Hf₆CsO₂N₇ (C2/m) by r²SCAN+rVV10 => magnetic moment 0.00 μB/formula unit
InAu₄Mn₃ (I4/mmm) by r²SCAN (remark: not the ground state) => magnetic moment 12.81 μB/formula unit
lithium barium hydride (Pm3̄m) by r²SCAN+rVV10 => magnetic moment 0.00 μB/formula unit
Pt₂Sc (Fd3̄m) by r²SCAN => magnetic moment 0.00 μB/formula unit
L12 Fe₃Ge by r²SCAN => magnetic moment 7.79 μB/formula unit
quadruple perovskite ThMn₄Cu₃O₁₂ by r²SCAN => magnetic moment 11.0 μB/formula unit
Ti2SiO5 (I41/amd) by r²SCAN => magnetic moment 0.00 μB/formula unit
MnAgK₂Cl₅ (Cmc2₁) by r²SCAN+U+rVV10 => magnetic moment 0.00 μB/formula unit
MgEr (Pm-3m) by GGA-PBEsol (remark: other calculations of this phase find no net moment) => magnetic moment 2.33 μB/formula unit
neodymium hydroxychloride (P2₁/m) by r²SCAN (remark: 4f moments left out) => magnetic moment 0.00 μB/formula unit
CoV₄Zr₉ (P6₃/mmc) by GGA-PBE => magnetic moment 0.00 μB/formula unit
CdAlSbTe (R3m) by HSE => magnetic moment 0.00 μB/formula unit
neodymium orthoferrite (R3̄c) by r²SCAN+U (remark: 4f moments left out) => magnetic moment 0.00 μB/formula unit
lithium yttrium tungstate (P2/c) by r²SCAN => magnetic moment 0.00 μB/formula unit
Eu₂Li₂H₅F (P4/mmm) by r²SCAN => magnetic moment 14.0 μB/formula unit
MnFeGa (P4/mmm) by r²SCAN => magnetic moment 3.39 μB/formula unit